Simulation summary

ferrous oxide (FeO) [C2/c, no. 15] / r2SCAN+U / volume of the unit cell: 164.6 Å³ / number of formula units Z: 8
Al2P [P-3m1, no. 164] / PET-OMat-S (machine-learned potential) / cell volume (6 atoms): 102.8 Å³
AgHV2O6 [R3] / vdW-DF-C09 / unit cell volume (hexagonal axes, 30 atoms): 316.0 Å³
Hf2Ru [P4/mmm] / optB86b-vdW / unit cell volume (6 atoms): 109.8 Å³
PbCl2 [P42/mnm] / PBE / volume of the conventional unit cell: 208.1 Å³ / number of atoms in the cell: 6
Cs2PdF3I [Amm2, no. 38] / vdW-DF2 / unit-cell volume: 395.7 Å³ / number of formula units Z: 2
NaLu4Si8PON16 [P1] / r2SCAN / volume of the unit cell (Z = 1): 371.1 Å³
Ca3Ir4Sn4 [I-43m, no. 217] / r2SCAN / volume of the conventional unit cell (22 atoms): 512.8 Å³ / volume per atom: 23.31 Å³
LaPbSbTe [P4/mmm] / r2SCAN+rVV10 / volume of the unit cell: 138.7 Å³ / number of atoms in the cell: 4 / volume per atom: 34.68 Å³
TaNb2Ge6 [C222, no. 21] / PBEsol / volume of the conventional unit cell: 285.1 Å³ / number of formula units Z: 2 / volume per atom: 15.84 Å³
ordered Sn0.5Ge0.25Si0.25 [Pmm2, no. 25] / r2SCAN / unit cell volume: 111.4 Å³ / number of atoms in the cell: 4
MgSnSe2 [P3m1, no. 156] / PBEsol / volume of the unit cell: 109.1 Å³ / number of atoms in the cell: 4
Ag2Y [Fd-3m, no. 227] / r2SCAN / unit cell volume (24 atoms): 513.1 Å³ / volume per atom: 21.38 Å³
Mg2ZrTiO6 [P4/mmm, no. 123] / SevenNet-l3i5 (machine-learned potential) / unit cell volume: 127.0 Å³ / number of formula units Z: 1
γ-SnF2 [P41212] / r2SCAN+rVV10 / volume of the conventional unit cell (Z = 4): 208.4 Å³
Ti2PdAu [Pmm2, no. 25] / PBEsol / cell volume V: 62.42 Å³ / number of formula units Z: 1
beta-oxygen [R-3m, no. 166] / SCAN+rVV10 / volume of the conventional unit cell (hexagonal axes): 93.80 Å³ / number of atoms in the cell: 6
Co3Ru2Si5 [C2/m, no. 12] / MACE-MPA-0 (machine-learned potential) / unit-cell volume (20 atoms): 234.8 Å³
NbWC2 [Imm2] / PET-OMat-S (machine-learned potential) / volume of the unit cell: 88.98 Å³ / number of atoms in the cell: 8
NbCo2 [I41/amd] / PET-OMat-S (machine-learned potential) / cell volume V (24 atoms): 308.4 Å³ / volume per atom: 12.85 Å³
MgHg3S2Se2 [R-3m, no. 166] / r2SCAN / unit cell volume (hexagonal axes, 24 atoms): 518.0 Å³ / volume per atom: 21.58 Å³
Y3Fe2Hg [P4/mmm, no. 123] / PET-OMat-S (machine-learned potential) (remark: not the ground state) / unit cell volume (Z = 1): 128.3 Å³
HfTiNbPb [P4mm] / HSE06 / unit-cell volume (Z = 1): 80.11 Å³ / volume per atom: 20.03 Å³
Cu2VTe3 [C2/m] / r2SCAN / cell volume V: 556.3 Å³ / number of formula units Z: 4 / volume per atom: 23.18 Å³
Pd5Ag2S [I4mm, no. 107] / MS-B86bl / unit cell volume (16 atoms): 253.3 Å³ / volume per atom: 15.83 Å³
K2SrCd2S4 [C2/m] / MACE-MPA-0 (machine-learned potential) / unit cell volume (18 atoms): 515.5 Å³
NbReS4 [P-6m2, no. 187] / PBE+D3(BJ) / unit cell volume: 106.5 Å³ / number of formula units Z: 1
ScHfSb [P4/nmm, no. 129] / HSEsol+SOC / conventional cell volume: 133.2 Å³ / number of atoms in the cell: 6 / volume per atom: 22.20 Å³
SnPb5S3TeSe2 [Cm] / PBEsol / volume of the conventional unit cell (Z = 2): 658.5 Å³
Sr3CaO4 [Pm-3m] / PET-OMAD-S (machine-learned potential) / volume of the conventional unit cell: 128.5 Å³ / number of formula units Z: 1
ZnPb [P-6m2] / PET-MAD-S 1.6 (machine-learned potential) / conventional cell volume: 48.86 Å³ / number of atoms in the cell: 2
Ca2Mg10AlGa3 [C2] / HSE03 / unit-cell volume: 752.8 Å³ / number of atoms in the cell: 32